r²SCAN run on La2Ag2O2TeSe (space group P4mm) finished: vibrational entropy at 50 K = 49.6 J/(mol K), vibrational entropy at 100 K = 123.2 J/(mol K), vibrational entropy at 200 K = 230.4 J/(mol K), vibrational entropy at 298 K = 301.6 J/(mol K), vibrational entropy at 600 K = 435.2 J/(mol K), vibrational entropy at 1000 K = 536.0 J/(mol K)
r²SCAN run on Hf3Ni4Si4 (space group Immm) finished: E_hull = 0.0 meV per atom, cohesive energy (E_coh) = 6.00 eV per atom, density of states at the Fermi level = 0.22 per eV per atom, γ_bare = 5.6 mJ/(mol K²), mass density = 9.63 g/cm^3, ΔE_f with SOC = -0.872 eV per atom
r²SCAN run on Er2YbS4 (space group Pnma) finished: E_hull = 0.0 meV per atom, density of states at the Fermi level = 0.35 per eV per atom, γ_bare = 5.74 mJ/(mol K²), mass density = 6.66 g/cm^3, net moment μ_net not counting the erbium 4f electrons = 0.06 μB per formula unit, ΔE_f with SOC = -2.418 eV per atom
r²SCAN run on WMoRuPt (space group No. 47) finished: E_hull = 35 meV per atom, cohesive energy (E_coh) = 6.57 eV per atom, density of states at the Fermi level = 0.55 per eV per atom, γ_bare = 5.20 mJ/(mol K²), mass density = 16.08 g/cm^3, ΔE_f with SOC = -0.171 eV per atom
r²SCAN run on TmCoGa5 (space group No. 123) finished: E_hull = 0.0 meV per atom, density of states at the Fermi level = 0.25 per eV per atom, γ_bare = 4.20 mJ/(mol K²), mass density = 8.27 g/cm^3
r²SCAN run on TaMoPt2 (space group No. 25) finished: E_hull = 79 meV per atom, cohesive energy (E_coh) = 6.77 eV per atom, density of states at the Fermi level = 0.41 per eV per atom, γ_bare = 3.84 mJ/(mol K²), mass density = 17.72 g/cm^3, ΔE_f with SOC = -0.531 eV per atom
r²SCAN run on Li2PtO3 (lithium platinate) (space group No. 12) finished: vibrational entropy at 50 K = 4.8 J/(mol K), vibrational entropy at 100 K = 21.0 J/(mol K), vibrational entropy at 200 K = 63.6 J/(mol K), vibrational entropy at 298 K = 104.4 J/(mol K), vibrational entropy at 600 K = 193.8 J/(mol K), vibrational entropy at 1000 K = 267.0 J/(mol K)
r2SCAN, harmonic, at constant volume run on Cu2Se (copper(I) selenide) (space group No. 96) finished: isochoric heat capacity at 298 K from r2SCAN harmonic lattice dynamics = 71.7 J/(mol K); vs experiment: Cu2Se (α): heat capacity 20.85 cal/(mol K) (273 to 383 K)